When Ag<sub>2</sub>BeGeSe<sub>4</sub> in #82 is calculated with HSE06 with spin–orbit coupling, the undoped conductivity σ along lattice vector a divided by scattering time τ at 900 K is 0.00020 ×10¹⁸ per Ω m s and the intrinsic c-axis conductivity normalised by the relaxation time τ at 900 K is 0.00019 ×10¹⁸ per Ω m s. We ran HSE06 with spin–orbit coupling on Te<sub>5</sub>Zr in #8 and found that its largest principal value of the undoped σ/τ tensor at 300 K is 0.0060 ×10¹⁸ per Ω m s, its largest principal value of the undoped σ/τ tensor at 600 K is 0.44 ×10¹⁸ per Ω m s, its largest principal value of the undoped σ/τ tensor at 900 K is 2.5 ×10¹⁸ per Ω m s, its undoped electrical conductivity over relaxation time along the second principal axis at 300 K is 0.0056 ×10¹⁸ per Ω m s, its undoped electrical conductivity over relaxation time along the second principal axis at 600 K is 0.39 ×10¹⁸ per Ω m s and its undoped electrical conductivity over relaxation time along the second principal axis at 900 K is 2.1 ×10¹⁸ per Ω m s. We ran HSE06 with spin–orbit coupling on Bi<sub>5</sub>CuS<sub>8</sub> in #5 and found that its undoped electrical conductivity over relaxation time at 300 K is 0.0034 ×10¹⁸ per Ω m s, its undoped electrical conductivity over relaxation time at 600 K is 0.23 ×10¹⁸ per Ω m s and its undoped electrical conductivity over relaxation time at 900 K is 1.1 ×10¹⁸ per Ω m s. When YMoB4 in Pbam is calculated with r²SCAN with spin–orbit coupling (remark: The undoped crystal's own electrons and holes change the coefficient by 10 μV/K or more up to 10¹⁸ per cm³ at 300 K, up to 10¹⁹ at 600 K and up to 10²⁰ at 900 K, and the second set's often at heavier doping and lower temperature too. Those values, of which some even have their sign reversed, hang on the gap, and on giving electrons and holes the same relaxation time. r2SCAN usually makes a gap too narrow. HSE06 gives these bands a gap of 0.54 eV), the undoped conductivity σ along lattice vector a divided by scattering time τ at 300 K is 0.011 ×10¹⁸ per Ω m s, the undoped conductivity σ along lattice vector a divided by scattering time τ at 600 K is 0.63 ×10¹⁸ per Ω m s, the undoped conductivity σ along lattice vector a divided by scattering time τ at 900 K is 2.9 ×10¹⁸ per Ω m s, the intrinsic σ/τ along b at 300 K is 0.0047 ×10¹⁸ per Ω m s, the intrinsic σ/τ along b at 600 K is 0.33 ×10¹⁸ per Ω m s and the intrinsic σ/τ along b at 900 K is 1.8 ×10¹⁸ per Ω m s. We ran r²SCAN with spin–orbit coupling on 4H-Ge (remark: The undoped crystal's own electrons and holes change the coefficient by 10 μV/K or more up to 10¹⁸ per cm³ at 300 K, up to 10¹⁹ at 600 K and up to 10²⁰ at 900 K, and the second set's often at heavier doping and lower temperature too. Those values, of which some even have their sign reversed, hang on the gap, and on giving electrons and holes the same relaxation time. r2SCAN usually makes a gap too narrow) and found that its undoped conductivity σ along lattice vector a divided by scattering time τ at 300 K is 0.045 ×10¹⁸ per Ω m s, its undoped conductivity σ along lattice vector a divided by scattering time τ at 600 K is 0.71 ×10¹⁸ per Ω m s, its undoped conductivity σ along lattice vector a divided by scattering time τ at 900 K is 2.5 ×10¹⁸ per Ω m s, its intrinsic c-axis conductivity normalised by the relaxation time τ at 600 K is 0.20 ×10¹⁸ per Ω m s and its intrinsic c-axis conductivity normalised by the relaxation time τ at 900 K is 1.1 ×10¹⁸ per Ω m s. When L12 Al<sub>3</sub>Y is calculated with r²SCAN with spin–orbit coupling (remark: The undoped crystal's own electrons and holes change the coefficient by 10 μV/K or more up to 10²¹ per cm³ at 300 K, up to 10²¹ at 600 K and up to 10²¹ at 900 K, and the second set's often at heavier doping and lower temperature too. Those values, of which some even have their sign reversed, hang on the overlap, and on giving electrons and holes the same relaxation time. r2SCAN can close a real gap. HSE06 gives these bands no gap), the undoped electrical conductivity over relaxation time at 300 K is 720 ×10¹⁸ per Ω m s, the undoped electrical conductivity over relaxation time at 600 K is 720 ×10¹⁸ per Ω m s and the undoped electrical conductivity over relaxation time at 900 K is 720 ×10¹⁸ per Ω m s. When AuLaMgP<sub>2</sub> in #156 is calculated with HSE06 with spin–orbit coupling, the undoped conductivity σ along lattice vector a divided by scattering time τ at 600 K is 0.0032 ×10¹⁸ per Ω m s, the undoped conductivity σ along lattice vector a divided by scattering time τ at 900 K is 0.082 ×10¹⁸ per Ω m s, the intrinsic c-axis conductivity normalised by the relaxation time τ at 600 K is 0.0028 ×10¹⁸ per Ω m s and the intrinsic c-axis conductivity normalised by the relaxation time τ at 900 K is 0.066 ×10¹⁸ per Ω m s. When Cu2ZnSiTe2S2 in C2 is calculated with r²SCAN with spin–orbit coupling (remark: The undoped crystal's own electrons and holes change the coefficient by 10 μV/K or more up to 10¹⁸ per cm³ at 900 K, and the second set's often at heavier doping and lower temperature too. Those values hang on the gap, and on giving electrons and holes the same relaxation time. r2SCAN usually makes a gap too narrow. HSE06 gives these bands a gap of 1.66 eV), the largest principal value of the undoped σ/τ tensor at 600 K is 0.00022 ×10¹⁸ per Ω m s, the largest principal value of the undoped σ/τ tensor at 900 K is 0.014 ×10¹⁸ per Ω m s, the undoped electrical conductivity over relaxation time along the second principal axis at 600 K is 0.00020 ×10¹⁸ per Ω m s, the undoped electrical conductivity over relaxation time along the second principal axis at 900 K is 0.013 ×10¹⁸ per Ω m s, the relaxation-time-normalized conductivity at 600 K (undoped, third-highest principal value) is 0.00018 ×10¹⁸ per Ω m s and the relaxation-time-normalized conductivity at 900 K (undoped, third-highest principal value) is 0.011 ×10¹⁸ per Ω m s. We ran r²SCAN with spin–orbit coupling on rhombohedral Sb<sub>2</sub>Te<sub>3</sub> (remark: The undoped crystal's own electrons and holes change the coefficient by 10 μV/K or more up to 10¹⁸ per cm³ at 300 K, up to 10¹⁹ at 600 K and up to 10²⁰ at 900 K, and the second set's often at heavier doping and lower temperature too. Those values hang on the gap, and on giving electrons and holes the same relaxation time. r2SCAN usually makes a gap too narrow. HSE06 gives these bands a gap of 0.04 eV) and found that its undoped conductivity σ along lattice vector a divided by scattering time τ at 300 K is 0.28 ×10¹⁸ per Ω m s, its undoped conductivity σ along lattice vector a divided by scattering time τ at 600 K is 2.6 ×10¹⁸ per Ω m s, its undoped conductivity σ along lattice vector a divided by scattering time τ at 900 K is 7.1 ×10¹⁸ per Ω m s, its intrinsic c-axis conductivity normalised by the relaxation time τ at 300 K is 0.057 ×10¹⁸ per Ω m s, its intrinsic c-axis conductivity normalised by the relaxation time τ at 600 K is 0.76 ×10¹⁸ per Ω m s and its intrinsic c-axis conductivity normalised by the relaxation time τ at 900 K is 2.4 ×10¹⁸ per Ω m s. We ran HSE06 with spin–orbit coupling on MgSnSb2 in I-42d and found that its undoped conductivity σ along lattice vector a divided by scattering time τ at 600 K is 0.00061 ×10¹⁸ per Ω m s, its undoped conductivity σ along lattice vector a divided by scattering time τ at 900 K is 0.022 ×10¹⁸ per Ω m s, its intrinsic c-axis conductivity normalised by the relaxation time τ at 600 K is 0.00060 ×10¹⁸ per Ω m s and its intrinsic c-axis conductivity normalised by the relaxation time τ at 900 K is 0.021 ×10¹⁸ per Ω m s. We ran HSE06 with spin–orbit coupling on AsAuGe in #5 and found that its undoped electrical conductivity over relaxation time at 300 K is 0.00030 ×10¹⁸ per Ω m s, its undoped electrical conductivity over relaxation time at 600 K is 0.086 ×10¹⁸ per Ω m s and its undoped electrical conductivity over relaxation time at 900 K is 0.82 ×10¹⁸ per Ω m s. We ran HSE06 on NdAgPb in P63mc and found that its undoped conductivity σ along lattice vector a divided by scattering time τ at 300 K is 74 ×10¹⁸ per Ω m s, its undoped conductivity σ along lattice vector a divided by scattering time τ at 600 K is 74 ×10¹⁸ per Ω m s, its undoped conductivity σ along lattice vector a divided by scattering time τ at 900 K is 74 ×10¹⁸ per Ω m s, its intrinsic c-axis conductivity normalised by the relaxation time τ at 300 K is 28 ×10¹⁸ per Ω m s, its intrinsic c-axis conductivity normalised by the relaxation time τ at 600 K is 30 ×10¹⁸ per Ω m s and its intrinsic c-axis conductivity normalised by the relaxation time τ at 900 K is 32 ×10¹⁸ per Ω m s. When Ag<sub>2</sub>CaGeSe<sub>4</sub> in #23 is calculated with HSE06 with spin–orbit coupling, the intrinsic c-axis conductivity normalised by the relaxation time τ at 300 K is 5.5e-06 ×10¹⁸ per Ω m s, the intrinsic c-axis conductivity normalised by the relaxation time τ at 600 K is 0.0073 ×10¹⁸ per Ω m s and the intrinsic c-axis conductivity normalised by the relaxation time τ at 900 K is 0.11 ×10¹⁸ per Ω m s. When LaSeF in P-6m2 is calculated with r²SCAN with spin–orbit coupling, the undoped electrical conductivity over relaxation time at 900 K is 0.00022 ×10¹⁸ per Ω m s. When BiCuO<sub>3</sub> in #62 is calculated with r²SCAN with spin–orbit coupling (remark: The undoped crystal's own electrons and holes change the coefficient by 10 μV/K or more up to 10¹⁸ per cm³ at 600 K and up to 10²⁰ at 900 K, and the second set's often at heavier doping and lower temperature too. Those values, of which some even have their sign reversed, hang on the gap, and on giving electrons and holes the same relaxation time. r2SCAN usually makes a gap too narrow), the undoped conductivity σ along lattice vector a divided by scattering time τ at 600 K is 0.0072 ×10¹⁸ per Ω m s, the undoped conductivity σ along lattice vector a divided by scattering time τ at 900 K is 0.14 ×10¹⁸ per Ω m s, the intrinsic σ/τ along b at 600 K is 0.0086 ×10¹⁸ per Ω m s, the intrinsic σ/τ along b at 900 K is 0.18 ×10¹⁸ per Ω m s, the intrinsic c-axis conductivity normalised by the relaxation time τ at 600 K is 0.0061 ×10¹⁸ per Ω m s and the intrinsic c-axis conductivity normalised by the relaxation time τ at 900 K is 0.12 ×10¹⁸ per Ω m s. We ran r²SCAN with spin–orbit coupling on tetragonal OPd (remark: The undoped crystal's own electrons and holes change the coefficient by 10 μV/K or more up to 10²¹ per cm³ at 300 K, up to 10²¹ at 600 K and up to 10²¹ at 900 K, and the second set's often at heavier doping and lower temperature too. Those values hang on the overlap, and on giving electrons and holes the same relaxation time. r2SCAN can close a real gap) and found that its undoped conductivity σ along lattice vector a divided by scattering time τ at 300 K is 39 ×10¹⁸ per Ω m s, its undoped conductivity σ along lattice vector a divided by scattering time τ at 600 K is 48 ×10¹⁸ per Ω m s, its undoped conductivity σ along lattice vector a divided by scattering time τ at 900 K is 57 ×10¹⁸ per Ω m s, its intrinsic c-axis conductivity normalised by the relaxation time τ at 300 K is 25 ×10¹⁸ per Ω m s, its intrinsic c-axis conductivity normalised by the relaxation time τ at 600 K is 34 ×10¹⁸ per Ω m s and its intrinsic c-axis conductivity normalised by the relaxation time τ at 900 K is 43 ×10¹⁸ per Ω m s. We ran r²SCAN with spin–orbit coupling on Bi<sub>2</sub>BrO<sub>4</sub>Y in #123 and found that its undoped electrical conductivity over relaxation time at 900 K is 0.00040 ×10¹⁸ per Ω m s. We ran r²SCAN with spin–orbit coupling on Cu<sub>2</sub>MgSSe<sub>3</sub>Si in #8 and found that its largest principal value of the undoped σ/τ tensor at 900 K is 0.0010 ×10¹⁸ per Ω m s, its undoped electrical conductivity over relaxation time along the second principal axis at 900 K is 0.00097 ×10¹⁸ per Ω m s and its relaxation-time-normalized conductivity at 900 K (undoped, third-highest principal value) is 0.00090 ×10¹⁸ per Ω m s. We ran HSE06 with spin–orbit coupling on H<sub>6</sub>N<sub>2</sub>Se<sub>4</sub>Zn in #4 and found that its largest principal value of the undoped σ/τ tensor at 900 K is 0.00034 ×10¹⁸ per Ω m s, its undoped electrical conductivity over relaxation time along the second principal axis at 900 K is 0.00015 ×10¹⁸ per Ω m s and its relaxation-time-normalized conductivity at 900 K (undoped, third-highest principal value) is 5.5e-05 ×10¹⁸ per Ω m s.